Simulation summary

Within HSE06, zinc-blende indium nitride is found to have a calculated energy band gap of 0.50 eV. Experiment gives it a band gap of 0.61 eV (zincblende, direct). Within PBEsol, Sr2Mg2SiGe [P4mm] is found to have a DOS within ~0.4 eV of E_F of 0.168 states/eV per atom. rhombohedral La3MnFe8 [R3m] was studied in r²SCAN, where its Fe 3d orbital occupancy per atom equals 6.7 and its normalized first moment of the occupied Fe 3d projected density of states about E_F equals -2.49 eV. The (100) surface of YbPdIn2 [Cmcm] (ending in YbPdIn2 over YbPdIn2) was studied in r²SCAN, where its work function Φ equals 3.87 eV. Within r2SCAN+U, Ca2MnTiO5 [Ima2] is found to have a shear modulus G of 56 GPa and an E of 148 GPa. ZrWMn4 [F-43m] was studied in SevenNet-l3i5 (machine-learned potential), where its bulk elastic modulus equals 236 GPa. Within r2SCAN+rVV10, C8H5NO6 [C2/c] is found to have an effective mass of electrons of 20.00 m_0. Within r2SCANh, triclinic PdTe2Br6 [P-1] (8 GPa) is found to have a calculated energy band gap of 1.46 eV.